With r²SCAN, we obtain for B2 CdGd a lowest antisite pair formation energy of 1.56 eV.